Simulation summary

With r2SCAN meta-GGA, we obtain for Fe₃Yb₂O₇ in P6₃/mmc a maximum on-site magnetic moment of 3.71 Bohr magnetons, a saturation magnetization of 0.00 T, a magnitude of the spin polarisation of the Fermi-level density of states of 0.00 % and an energy of the lowest non-ferromagnetic order relative to the ferromagnetic state of -62 meV per magnetic atom. Calculations on Fe2Rh5Si in P4/mmm with r2SCAN meta-GGA yield a maximum on-site magnetic moment of 3.44 Bohr magnetons, a saturation magnetization of 0.94 T, a magnitude of the spin polarisation of the Fermi-level density of states of 25 % and an energy of the lowest non-ferromagnetic order relative to the ferromagnetic state of 32 meV per magnetic atom. Calculations on Sr2RuIO6 in P-1 with r2SCAN+rVV10 yield a maximum on-site magnetic moment of 1.35 Bohr magnetons, a saturation magnetization of 0.00 T, a magnitude of the spin polarisation of the Fermi-level density of states of 0.00 % and an energy of the lowest non-ferromagnetic order relative to the ferromagnetic state of -105 meV per magnetic atom. Calculations on Ga₄Ni₉Mn₃ in Pm-3m with r2SCAN meta-GGA yield a maximum on-site magnetic moment of 3.67 Bohr magnetons, a saturation magnetization of 0.94 T, a magnitude of the spin polarisation of the Fermi-level density of states of 39 % and an energy of the lowest non-ferromagnetic order relative to the ferromagnetic state of 83 meV per magnetic atom. With r2SCAN meta-GGA, we obtain for Gd₄NaS₅ in I4/m a maximum on-site magnetic moment of 7.02 Bohr magnetons, a saturation magnetization of 0.00 T, a magnitude of the spin polarisation of the Fermi-level density of states of 0.00 % and an energy of the lowest non-ferromagnetic order relative to the ferromagnetic state of -35 meV per magnetic atom. With r2SCAN meta-GGA, we obtain for Mn6Fe7 in I4/mmm a maximum on-site magnetic moment of 3.81 Bohr magnetons, a saturation magnetization of 0.00 T, a magnitude of the spin polarisation of the Fermi-level density of states of 0.00 % and an energy of the lowest non-ferromagnetic order relative to the ferromagnetic state of -117.4 meV per magnetic atom. With r2SCAN meta-GGA, we obtain for Pt₃Co₈ in C2/m a maximum on-site magnetic moment of 2.09 Bohr magnetons, a saturation magnetization of 1.42 T, a magnitude of the spin polarisation of the Fermi-level density of states of 71 % and an energy of the lowest non-ferromagnetic order relative to the ferromagnetic state of 63 meV per magnetic atom. Calculations on Ni₂Ba₂TeIO₁₂ in P312 with r2SCAN+U (remark: the magnetic order is undecided) yield a maximum on-site magnetic moment of 1.01 Bohr magnetons, a saturation magnetization of 0.04 T and an energy of the lowest non-ferromagnetic order relative to the ferromagnetic state of 0.0 meV per magnetic atom. Calculations on HfFeNiO₅ in Pbam with r2SCAN+U yield a maximum on-site magnetic moment of 3.75 Bohr magnetons, a saturation magnetization of 0.00 T and an energy of the lowest non-ferromagnetic order relative to the ferromagnetic state of -64.8 meV per magnetic atom. With r2SCAN+rVV10, we obtain for AlZn₄AgNi₄ in P4/mmm (remark: the magnetic order is undecided) a maximum on-site magnetic moment of 0.20 Bohr magnetons, a saturation magnetization of 0.04 T, a magnitude of the spin polarisation of the Fermi-level density of states of 7 % and an energy of the lowest non-ferromagnetic order relative to the ferromagnetic state of 1 meV per magnetic atom. With r2SCAN+rVV10, we obtain for MgScCl4 in P2/m a maximum on-site magnetic moment of 0.59 Bohr magnetons, a saturation magnetization of 0.00 T and an energy of the lowest non-ferromagnetic order relative to the ferromagnetic state of -4 meV per magnetic atom. Calculations on Ni2Se3 in Pbcn with r2SCAN+rVV10 (remark: the magnetic order is undecided) yield a maximum on-site magnetic moment of 0.38 Bohr magnetons, a saturation magnetization of 0.00 T, a magnitude of the spin polarisation of the Fermi-level density of states of 0.00 % and an energy of the lowest non-ferromagnetic order relative to the ferromagnetic state of -3 meV per magnetic atom. With r2SCAN meta-GGA, we obtain for Mg2HfN3 in C2/m (remark: the magnetic order is undecided) a maximum on-site magnetic moment of 0.18 Bohr magnetons, a saturation magnetization of 0.10 T, a magnitude of the spin polarisation of the Fermi-level density of states of 32 % and an energy of the lowest non-ferromagnetic order relative to the ferromagnetic state of 1 meV per magnetic atom. With r2SCAN+rVV10, we obtain for Nb₂SeS₂ in C2 a maximum on-site magnetic moment of 1.10 Bohr magnetons, a saturation magnetization of 0.00 T and an energy of the lowest non-ferromagnetic order relative to the ferromagnetic state of -17 meV per magnetic atom. With r2SCAN meta-GGA, we obtain for TiMg₅O₆ in P-3m1 a maximum on-site magnetic moment of 1.03 Bohr magnetons, a saturation magnetization of 0.00 T and an energy of the lowest non-ferromagnetic order relative to the ferromagnetic state of -91 meV per magnetic atom. With r2SCAN meta-GGA, we obtain for UFeAl2 in Cmcm a maximum on-site magnetic moment of 1.32 Bohr magnetons, a saturation magnetization of 0.32 T, a magnitude of the spin polarisation of the Fermi-level density of states of 49 % and an energy of the lowest non-ferromagnetic order relative to the ferromagnetic state of 36 meV per magnetic atom.